orthorhombic Pb4C3Ge (Amm2) was studied in PET-MAD-S 1.6 (machine-learned potential), where its unit-cell volume equals 353.3 Å³ and its number of atoms in the cell equals 16.
PdSiS3 (C2/m) was studied in LDA, where its cell volume equals 386.7 Å³ and its number of formula units Z equals 4.
TiNbAlC (P63mc) was studied in PET-MAD-S 1.6 (machine-learned potential), where its cell volume V (8 atoms) equals 112.9 Å³.
tetragonal W2Mo (I4/mmm) was studied in PET-OMat-S (machine-learned potential), where its unit cell volume equals 96.25 Å³, its number of formula units Z equals 2 and its volume per atom equals 16.04 Å³.
Within PBEsol+D3, cubic NaCaHgSb (F-43m) is found to have a unit cell volume of 410.0 Å³, a number of atoms in the cell of 16 and a volume per atom of 25.63 Å³.
Within PBEsol, rock salt LiF is found to have a unit cell volume (8 atoms) of 64.14 Å³.
Within r2SCAN, MnNi2Pt8 (C2/m) is found to have a volume of the conventional unit cell (Z = 2) of 318.8 Å³.
Within PBEsol, orthorhombic CsCNSe (Pnma) is found to have a unit-cell volume of 430.2 Å³ and a number of atoms in the cell of 16.
Within PET-OMat-S+D3(BJ) (machine-learned potential), trigonal YGaAl2N4 (P3m1) is found to have a cell volume V (Z = 1) of 99.27 Å³ and a volume per atom of 12.41 Å³.
Within r2SCAN, Hf7P3 (P63mc) is found to have a cell volume V (20 atoms) of 371.3 Å³ and a volume per atom of 18.57 Å³.
Within r2SCAN+D3(BJ)-ATM, tetragonal YPt3B (P4mm) is found to have a cell volume of 78.51 Å³ and a number of formula units Z of 1.
Within EAM (force field), CsCl-type PdAl is found to have a unit cell volume of 32.17 Å³ and a number of formula units Z of 1.
trigonal ordered Fr2KI0.5Cl2.5 (P-3m1) was studied in PET-MAD-S 1.6+D3(BJ) (machine-learned potential) (remark: doubtful: it relaxed to a cell whose proportions differ from the given one's by over 8%), where its unit cell volume (12 atoms) equals 492.2 Å³.
Within r2SCAN+rVV10, Y2NbO4N (Pnma) is found to have a cell volume (32 atoms) of 442.6 Å³ and a volume per atom of 13.83 Å³.
Cs4IrO5 (I4) was studied in r2SCAN, where its cell volume (20 atoms) equals 463.4 Å³.
Within r2SCAN, trigonal GaAlAsN (P3m1) is found to have a unit cell volume of 66.25 Å³, a number of formula units Z of 1 and a volume per atom of 16.56 Å³.